Compound, Symmetry, Functional, S_vib at 50 K [J/(mol K)], S_vib at 100 K [J/(mol K)], S_vib at 200 K [J/(mol K)], S_vib at 298 K [J/(mol K)], S_vib at 600 K [J/(mol K)], S_vib at 1000 K [J/(mol K)]
monoclinic HfZrTiPd4As4, "Pm, monoclinic", r2SCAN meta-GGA, 40, 132, 284, 385, 571, 710